Computed values

With r²SCAN+D3(BJ), we obtain for CaCl2 in Pbcn (remark: doubtful: it includes the strain energy of another functional's geometry) an energy relative to the Pnnm structure of -1.98 meV/atom.
With hybrid DFT (HSE06), we obtain for MgGe(BO3)2 in R-3 a calculated least direct gap of 6.81 eV, a calculated band gap with spin-orbit coupling of 6.65 eV, a density of 4.10 g/cm³ and an energy above competing phases of 19 meV/atom.
With r²SCAN+rVV10 shifted to the HSE06 gap, we obtain for Se2O2F2 in C2 a calculated onset above band gap of 0.00 eV, an onset of direct absorption at 10 per μm of 2.63 eV, a direct absorption at 589 nm of 0.00 per μm and an efficiency of an ideal solar cell 0.5 μm thick by direct absorption of 16.4 %.
With DFT (r2SCAN), we obtain for VFeSi in Amm2 a formation energy of -0.43 eV/atom.
Calculations on CsKFe4S6 in Amm2 with DFT (r2SCAN) yield an energy above hull of 5 meV/atom, a cohesive energy of 4.09 eV/atom and a density of 3.29 g/cm³.
With DFT (r2SCAN), we obtain for CrSi in P4/nmm a plasma frequency of 3.19 eV, a rms Fermi velocity of 3.97 ×10⁵ m/s, a resistivity times mean free path of 19.7 ×10⁻¹⁶ Ω m², a lowest plasma frequency of 2.42 eV, a highest plasma frequency of 3.51 eV and a resistivity times mean free path along best axis of 16.8 ×10⁻¹⁶ Ω m².
With DFT (r2SCAN), we obtain for tin at the chromium position (SnCr) in C15 NbCr2 in Fd-3m (1 in 16) a density of states within about 0.4 eV of the Fermi level of 0.903 states/eV per atom.
Calculations on holes in SrHfSiO5 in C2/c with r²SCAN+SOC yield a Seebeck coefficient at 600 K (doping 1e+18 per cm³) of 758 μV/K, a Seebeck coefficient at 600 K (doping 1e+19 per cm³) of 560 μV/K, a Seebeck coefficient at 600 K (doping 1e+20 per cm³) of 361 μV/K and a Seebeck coefficient at 600 K (doping 1e+21 per cm³) of 159 μV/K.
With DFT (r2SCAN), we obtain for the carbon–carbon complex (CN–CSi) in β-Si3N4 in P63/m a transition level above valence band (+3/+2) of -0.69 eV, a transition level above valence band (+2/+1) of -0.30 eV, a transition level above valence band (+1/0) of 0.11 eV, a transition level above valence band (0/-1) of 1.59 eV and a transition level above valence band (-1/-3) of 4.06 eV.
Calculations on MgTi2Ir3 in P4/mmm with DFT (r2SCAN) (remark: metallic, and in good metals electrons carry most of the heat) yield a bulk over shear modulus of 1.92, a longitudinal sound speed of 4.93 km/s, a transverse sound speed of 2.73 km/s, a mean sound speed of 3.05 km/s, a Debye temperature of 368 K and a minimum lattice thermal conductivity of 0.95 W/(m K).
Calculations on Ca5Ga2Bi in I4/mcm with DFT (r2SCAN) yield a net spin moment (with spin-orbit coupling) of 1.81 μB per formula unit.
With hybrid DFT (HSE06), we obtain for TiSnO4 in Cmm2 a calculated band gap of 3.57 eV.
Calculations on ZnCoP2O7 in C2 with r²SCAN+U yield an electrons per atom (filled shells, Zn 3d) of 10, a band centre from the valence band top (filled shells, Zn 3d) of -4.53 eV, an electrons per atom (filled shells, Co 3d) of 7.2, a band centre from the valence band top (filled shells, Co 3d) of -2.31 eV, an electrons per atom (filled shells, P 3p) of 1.1 and a band centre from the valence band top (filled shells, P 3p) of -6.32 eV.
With hybrid DFT (HSE06), we obtain for Sc4Pd3PtBi4 in P-43m a bulk modulus of 100 GPa.
Calculations on Cu(HSeO3)2·2H2O in P21/c with r²SCAN+rVV10 yield an elastic constant (C11) of 44.5 GPa, an elastic constant (C12) of 23.8 GPa, an elastic constant (C13) of 16.2 GPa, an elastic constant (C22) of 45.6 GPa, an elastic constant (C23) of 24.5 GPa and an elastic constant (C33) of 75.1 GPa.
With DFT (r2SCAN), we obtain for CsOsO4 in I41/a a sizes of spin moments (with spin-orbit coupling, Os) of 0.29 μB.
Calculations on CoGaSn in F-43m with DFT (r2SCAN) yield a states at Fermi level with spin-orbit coupling of 0.64 per eV per atom.
Calculations on ZnTi2GeS6 in Pm with r²SCAN+rVV10 yield a volume of 20.1 Å³/atom.
Calculations on NbVRhPt in Pmmm with r²SCAN+SOC yield an orbital moments (spins along a, V) of 0.002 μB, an orbital moments (spins along a, Pt) of 0.005 μB, an orbital moments (spins along c, V) of -0.007 μB and an orbital moments (spins along c, Pt) of -0.003 μB.
With hybrid DFT (HSE06), we obtain for fluorine at the sulfur position (FS) in NbS in P-3m1 (1 in 18) a density of states within about 0.4 eV of the Fermi level of 0.469 states/eV per atom.
Calculations on LaPd3P2 in C2/m with DFT (r2SCAN) yield a resistivity times mean free path along worst axis of 42.3 ×10⁻¹⁶ Ω m².
Calculations on Cs2Zn3RhF12 in R-3m with DFT (r2SCAN) yield a states at the Fermi level of 0.27 per eV per atom.
With r²SCAN with HSE06 band edges, we obtain for a native hafnium interstitial (Hf_i) in HfO2 in P42/nmc (remark: further charges may be stable) a zero phonon line (hole capture at charge +3) of 4.23 eV and a mean phonon energy (hole capture at charge +3) of 59 meV.
Calculations on Cu4As6N12O in I-43m (at 3 GPa) with hybrid DFT (HSE06) yield a magnetic moment of 0.17 μB/atom.
With DFT (r2SCAN), we obtain for the (100) surface of rock-salt YSe in Fm-3m (ending in YSe over YSe) a work function of 2.74 eV.
With DFT (r2SCAN), we obtain for MgRuTaO6 in P42nm a Neel temperature of 115 K, a mean field temperature of 156 K, a Curie Weiss temperature of -147 K, a magnon bandwidth of 30 meV and a fastest magnon speed of 12 km/s.
With r²SCAN+U, we obtain for PbMoP2O8 in C2/c an electron effective mass of 11.00 m_e.
With DFT (r2SCAN), we obtain for MgCdGe2P4 in I-4 a compliances at 0 K (S11 + S12) of 10.8 1/TPa, a compliances at 0 K (S13) of -6.65 1/TPa and a compliances at 0 K (S33) of 19.0 1/TPa.
With hybrid DFT (HSE06), we obtain for NbS2Cl2 in C2/m (remark: it relaxed far from the starting structure) a formation energy of -1.18 eV/atom.
Calculations on iron at the manganese position (FeMn) in YMn4Al8 in I4/mmm (12.5% Fe) with PBEsol+DMFT yield a largest lasting moment of a d shell in the paramagnet of 2.150 μB and a largest instantaneous moment of a d shell of 2.722 μB.
Calculations on Mg2Cu3Zn in P63/mmc with DFT (PBEsol) yield a formation energy of -0.17 eV/atom.
With DFT (r2SCAN), we obtain for LuOs2Si2 in I4/mmm a share of the positive part of the expansion at 300 K that modes with a negative Grüneisen parameter cancel, by r2SCAN of 0.00 %, a mean linear thermal expansion at 300 K in the full quasi-harmonic approximation by r2SCAN of 6.7 10⁻⁶/K and a thermal pressure coefficient from 300 to 1000 K by r2SCAN of 3.92 MPa/K.